Compound  Space group  Theory  Result
Zr2CoPt  Pmc21  DFT (r2SCAN)  cell volume V (Z = 2) 142.6 Å³
strontium carbonate  Ama2, #40  DFT (r2SCAN)  cell volume V (20 atoms) 280.6 Å³; volume per atom 14.03 Å³
Ag3Te2 (silver telluride)  P-421m, #113  hybrid DFT (HSE06)  cell volume V (Z = 2) 266.9 Å³
intermetallic FePtPd2Ni4  Pmm2, #25  PET-OMat-S (machine-learned potential)  cell volume V (8 atoms) 102.0 Å³; volume per atom 12.75 Å³
AuSnF8 (gold tin fluoride)  C2/c, #15  DFT (r2SCAN)  cell volume V (Z = 4) 563.6 Å³
In3Al2P2Sb3  R3m  hybrid DFT (HSE06)  cell volume V (hexagonal axes, 30 atoms) 863.1 Å³
indium(III) fluoride  R-3c, #167  PET-MAD-S 1.6+D3(BJ) (machine-learned potential)  cell volume V (hexagonal axes, Z = 6) 339.8 Å³; volume per atom 14.16 Å³
Ag7BaF48FeV7  C2/m, #12  r2SCANh  cell volume V (128 atoms) 1778 Å³